Hg2Zn2Se2STe (space group Pm)
functional: PBE0
cell volume: 212.6 Å³
number of formula units Z: 1
volume per atom: 26.58 Å³

TiHfSi (space group Fmmm)
functional: DFT (r2SCAN)
unit cell volume (24 atoms): 408.5 Å³
volume per atom: 17.02 Å³

ZrGa2-type Al2Ti
functional: DFT-PBEsol
unit-cell volume (Z = 4): 186.7 Å³

zinc-blende cadmium selenide
functional: DFT-PBE
volume of the unit cell (8 atoms): 236.9 Å³

Li2Ba2PBi (space group P-6m2)
functional: PET-OMat-S (machine-learned potential)
cell volume (Z = 1): 179.2 Å³
volume per atom: 29.87 Å³

body-centered cubic silver
functional: DFT (LDA)
unit cell volume: 32.18 Å³
number of atoms in the cell: 2

Fe6Mo2CrSi3 (space group Immm)
functional: DFT (r2SCAN)
remark: doubtful: it relaxed to a cell whose proportions differ from the given one's by over 8%
unit cell volume: 282.2 Å³
number of formula units Z: 2

GaZnBa (space group P-6m2)
functional: DFT (r2SCAN)
cell volume V: 85.95 Å³
number of formula units Z: 1

SnRh6Cr (space group P4/mmm)
functional: DFT-PBEsol
unit cell volume: 111.6 Å³
number of atoms in the cell: 8

RuCoNiSi6 (space group P3m1)
functional: DFT-PBE
cell volume: 124.6 Å³
number of formula units Z: 1

potassium hexafluorostannate (K2SnF6) (space group P31c)
functional: DFT (r2SCAN)
unit cell volume: 292.5 Å³
number of formula units Z: 2
volume per atom: 16.25 Å³

Al3Rh2Ru (space group P4/mmm)
functional: DFT (r2SCAN)
unit cell volume (6 atoms): 79.24 Å³

ilmenite nickel titanate
functional: DFT-PBE
unit-cell volume (hexagonal axes, 30 atoms): 307.2 Å³

Ti2AuNiCu2In2 (space group P-4m2)
functional: SevenNet-l3i5 (machine-learned potential)
cell volume V: 126.1 Å³
number of formula units Z: 1

K2Se2O7 (space group C2/c)
functional: DFT (r2SCAN)
unit cell volume (Z = 4): 723.4 Å³

magnesium plumbide (Mg2Pb) (space group Fm-3m)
functional: DFT (r2SCAN)
unit-cell volume (Z = 4): 318.6 Å³

GaTi3N (space group Pm-3m)
functional: DFT (r2SCAN)
unit cell volume (5 atoms): 68.50 Å³

Co4TaTi3 (space group R-3m)
functional: BEEF-vdW
unit cell volume (hexagonal axes, 24 atoms): 322.6 Å³

Ga2Fe3SiGe3 (space group Cmcm)
functional: DFT-PBEsol
cell volume V (Z = 4): 472.0 Å³

MnFe (space group Pm-3m)
functional: MEAM (force field)
cell volume V: 24.03 Å³
number of atoms in the cell: 2
volume per atom: 12.01 Å³

CuTiZr (space group I4mm)
functional: DFT (r2SCAN)
unit-cell volume (6 atoms): 103.3 Å³

InNb2B2 (space group Cmmm)
functional: DFT (r2SCAN)
volume of the conventional unit cell (Z = 2): 138.2 Å³
volume per atom: 13.82 Å³

Np2CaLiO8 (space group Cm)
functional: r²SCAN+U
unit cell volume (Z = 2): 329.0 Å³
volume per atom: 13.71 Å³

AcZn3Cs2F12 (space group R-3m)
functional: DFT (r2SCAN)
volume of the unit cell (hexagonal axes): 876.4 Å³
number of formula units Z: 3

silicon (Si)
functional: GFN1-xTB (tight binding)
volume of the unit cell: 175.9 Å³
number of atoms in the cell: 8
volume per atom: 21.98 Å³

SrAg4In (space group F-43m)
functional: rev-vdW-DF2
conventional cell volume (Z = 4): 513.0 Å³

MoCo (space group Pmma)
functional: MACE-MPA-0 (machine-learned potential)
unit cell volume (4 atoms): 51.56 Å³
volume per atom: 12.89 Å³

Cs2Se3S2 (space group P212121)
functional: r²SCAN+rVV10
cell volume: 921.5 Å³
number of formula units Z: 4
volume per atom: 32.91 Å³

Li2YO6I (space group R-3)
functional: mBEEF
unit cell volume (hexagonal axes, 30 atoms): 345.5 Å³

Bi2ZrCa (space group R-3m)
functional: hybrid DFT (HSE06)
unit cell volume (hexagonal axes, 12 atoms): 357.8 Å³

chalcopyrite CuAlSe2 (space group I-42d)
functional: PBE+D3(BJ)
unit cell volume (16 atoms): 342.5 Å³
volume per atom: 21.41 Å³

Sc2LiAl2 (space group P4/mbm)
functional: HSE12s
conventional cell volume (Z = 2): 202.8 Å³